First-principles data

* dicobalt boride [I4/mcm]: DFT-HSE06 cell volume V (Z = 4) 104.0 Å³, volume per atom 8.671 Å³
* Hg4PbSe4Te [Imm2]: r2SCAN+rVV10 cell volume V (Z = 2) 639.8 Å³
* Ba4Pt [P2/m]: HISS cell volume V (5 atoms) 280.1 Å³
* AlSeBr [Pca2_1]: HSE06+D3 cell volume V (12 atoms) 327.2 Å³, volume per atom 27.27 Å³
* Y2MoO2 [I4/mmm]: DFT-HSE06 (remark: not the ground state) cell volume V (Z = 2) 188.3 Å³
* Ba4Sc2Cr5HfGe2VO8 [P4/mmm]: DFT-r2SCAN cell volume V 382.0 Å³, number of formula units Z 1
* BaAlBO4 [C2]: DFT-r2SCAN cell volume V 426.7 Å³, number of formula units Z 4
* Zn2InSb2 [P-3m1]: SevenNet-0 (machine-learned potential) cell volume V 137.0 Å³, number of atoms in the cell 5, volume per atom 27.40 Å³
* In4Al3N2Sb5 [R3m]: DFT-PBEsol cell volume V (hexagonal axes, Z = 3) 1105 Å³
* Nb4MoO13 [Pm]: DFT-r2SCAN cell volume V 253.1 Å³, number of atoms in the cell 18
* Ca3Sc2Ti3O12 [R3]: DFT-r2SCAN cell volume V (hexagonal axes) 716.4 Å³, number of atoms in the cell 60, volume per atom 11.94 Å³
* Tl2PbBe2F8 [R-3m]: r2SCAN+rVV10 cell volume V (hexagonal axes) 560.4 Å³, number of formula units Z 3
* PtSbAs [Pca2_1]: r2SCANh cell volume V 242.6 Å³, number of atoms in the cell 12
* In2AlAs2Sb [Cm]: PET-OMAD-S (machine-learned potential) cell volume V 338.7 Å³, number of formula units Z 2
* Th3Rh3AlGa2 [Amm2]: DFT-PBEsol cell volume V (Z = 2) 356.5 Å³, volume per atom 19.81 Å³
* In4Se5 [Cmcm]: r2SCAN+rVV10 cell volume V 1052 Å³, number of atoms in the cell 36